When Rb3TbDy2O6 (space group C2/m) is calculated with r2SCAN, the conduction-band effective mass is 0.58 m_e.
We ran r2SCAN+rVV10 on ZrAu₂Cs₂Te₄ (space group C222) and found that its conduction-band effective mass is 0.58 m_e.
When Cs₃SO₄Cl (space group P4̄3m) is calculated with r2SCAN, the conduction-band effective mass is 0.49 m_e.
We ran r2SCAN+rVV10 on Ba₂OS (space group Pnma) and found that its conduction-band effective mass is 0.57 m_e.
We ran r2SCAN on Sn₄CdZnO₆ (space group Pm) and found that its conduction-band effective mass is 0.87 m_e.
When CdDyFrSe₃ (space group Cmcm) is calculated with r2SCAN+rVV10, the conduction-band effective mass is 0.27 m_e.
We ran TASK on CsSrCO3F (space group P-6m2) and found that its conduction-band effective mass is 1.43 m_e.
When CuLaCaTe₃ (space group P2₁/m) is calculated with r2SCAN+rVV10, the conduction-band effective mass is 0.46 m_e.
When TaCs₂OCl₅ (space group I4mm) is calculated with WC, the conduction-band effective mass is 1.76 m_e.
We ran r2SCAN+U on FeGeO3 clinopyroxene (space group C2/c) and found that its conduction-band effective mass is 0.37 m_e.
When Li₆NIBr₂ (space group C2/m) is calculated with r2SCAN, the conduction-band effective mass is 0.39 m_e.
When Cd₃Mg₂S₃Se₂ (space group R3m) is calculated with PBEsol, the conduction-band effective mass is 0.14 m_e.